According to r2SCAN, Sr4PN3 (Cm) (remark: doubtful: the cell and its end members may not have kept one structure) has an energy of mixing from SrN and SrP in the C2/m structure of 26.21 meV/atom.